DFT results

r2SCAN meta-GGA run on Y6Ru5Rh (No. 71) (remark: metallic, and in good metals electrons carry most of the heat) finished: Pugh's ductility index (B/G) = 2.34, longitudinal wave speed c_L = 4.81 km s⁻¹, transverse elastic wave velocity v_t = 2.51 km s⁻¹, Debye velocity = 2.81 km s⁻¹, θ_D = 310 K, minimal lattice thermal conductivity (k_min) = 0.75 W m⁻¹ K⁻¹
r2SCAN meta-GGA run on MoPd6Cu (P4/mmm) (remark: metallic, and in good metals electrons carry most of the heat) finished: Pugh's ductility index (B/G) = 2.63, longitudinal wave speed c_L = 5.10 km s⁻¹, transverse elastic wave velocity v_t = 2.56 km s⁻¹, Debye velocity = 2.87 km s⁻¹, θ_D = 351 K, minimal lattice thermal conductivity (k_min) = 0.96 W m⁻¹ K⁻¹
r2SCAN meta-GGA run on Mn2InCr3Se8 (No. 166) finished: Pugh's ductility index (B/G) = 2.53, longitudinal wave speed c_L = 4.49 km s⁻¹, transverse elastic wave velocity v_t = 2.29 km s⁻¹, Debye velocity = 2.56 km s⁻¹, θ_D = 270 K, minimal lattice thermal conductivity (k_min) = 0.63 W m⁻¹ K⁻¹
r2SCAN meta-GGA run on CaPt2Al2 (P4/nmm) (remark: metallic, and in good metals electrons carry most of the heat) finished: Pugh's ductility index (B/G) = 3.79, longitudinal wave speed c_L = 4.29 km s⁻¹, transverse elastic wave velocity v_t = 1.89 km s⁻¹, Debye velocity = 2.14 km s⁻¹, θ_D = 241 K, minimal lattice thermal conductivity (k_min) = 0.64 W m⁻¹ K⁻¹